[r²SCAN] BiSiAsO5 in R3: unit cell volume (hexagonal axes, 72 atoms) = 1607 Å³, volume per atom = 22.32 Å³